DFT results

KScNb2O6 (No. 121) / LAK / unit-cell volume 249.1 Å³ / number of formula units Z 2
ThC12 (No. 225) / PET-OMat-S (machine-learned potential) / unit cell volume (52 atoms) 397.1 Å³
tetragonal hafnium oxide / GGA-PBE / unit-cell volume 67.35 Å³ / number of formula units Z 2
Hg5Zn2Te7 (No. 119) / PET-OMat-S (machine-learned potential) / cell volume V 971.9 Å³ / number of atoms in the cell 28
Fe7Pt8Mn (No. 65) / SevenNet-0 (machine-learned potential) / volume of the conventional unit cell 448.8 Å³ / number of atoms in the cell 32
Ba2Au5Zn3 (No. 72) / r²SCAN / cell volume (Z = 4) 922.0 Å³ / volume per atom 23.05 Å³
rock-salt zinc oxide / GGA-PBEsol / unit cell volume 78.08 Å³ / number of atoms in the cell 8
AgAl3 (I4/mmm) / GGA-PBEsol / unit cell volume 131.5 Å³ / number of atoms in the cell 8 / volume per atom 16.44 Å³
InGa2YN4 (No. 156) / GGA-PBEsol / unit-cell volume 111.7 Å³ / number of formula units Z 1 / volume per atom 13.96 Å³
PbCdCl4 (No. 123) / GGA-PBE / unit-cell volume (Z = 1) 159.3 Å³
TiC3O8 (No. 5) / GGA-PBEsol / conventional cell volume (Z = 2) 212.3 Å³
RbOsTaO6 (Imma) / r²SCAN+rVV10 / unit cell volume 541.1 Å³ / number of formula units Z 4
MgAu4Zn5 (No. 12) / r²SCAN / unit cell volume 319.2 Å³ / number of formula units Z 2
Sr2Au2Zn3Si3 (No. 5) / optPBE-vdW / volume of the conventional unit cell (Z = 2) 415.7 Å³
HfRh (P4/mmm) / TM / unit cell volume (Z = 1) 33.91 Å³ / volume per atom 16.95 Å³
In2O (indium suboxide) (No. 224) / rev-vdW-DF2 / unit cell volume (6 atoms) 133.4 Å³
ScGaO3 (No. 148) / MACE-MPA-0 (machine-learned potential) / unit cell volume (hexagonal axes) 330.3 Å³ / number of formula units Z 6
CdZnO2 (P3m1) / r²SCAN / unit cell volume 225.0 Å³ / number of formula units Z 4 / volume per atom 14.06 Å³
Ta4Ge (No. 3) / r²SCAN / unit cell volume 1063 Å³ / number of formula units Z 12
Ba2TiGeO6 (No. 123) / SevenNet-0 (machine-learned potential) / unit cell volume (Z = 1) 128.5 Å³
In8N3As4P (No. 156) / GGA-PBEsol / unit cell volume 362.8 Å³ / number of formula units Z 1
cubic potassium antimonide (No. 225) / GGA-PBEsol / unit cell volume 586.4 Å³ / number of atoms in the cell 16
LaPdP (I41md) / r²SCAN / unit cell volume 255.4 Å³ / number of atoms in the cell 12
RbAlS2 (Ama2) / WC / unit cell volume 500.6 Å³ / number of atoms in the cell 16
body-centered cubic vanadium / r²SCAN / cell volume V (2 atoms) 26.66 Å³ / volume per atom 13.33 Å³
Sc2MnCuSi4 (Amm2) / GGA-PBEsol / unit cell volume (16 atoms) 226.8 Å³
HfZrMoRh (No. 99) / r²SCAN / conventional cell volume (Z = 1) 71.38 Å³ / volume per atom 17.84 Å³
TiWCo6 (No. 187) / EAM (force field) / cell volume V (Z = 1) 99.18 Å³
KAgS (No. 63) / r²SCAN+rVV10 / cell volume V 350.0 Å³ / number of atoms in the cell 12
RbLiI2 (No. 63) / LDA / volume of the conventional unit cell 581.3 Å³ / number of formula units Z 4 / volume per atom 36.33 Å³
CeTiAsO2 (No. 63) / r²SCAN / unit cell volume (20 atoms) 305.0 Å³
PtZn2Al (No. 194) / r²SCAN / volume of the conventional unit cell 123.6 Å³ / number of formula units Z 2 / volume per atom 15.45 Å³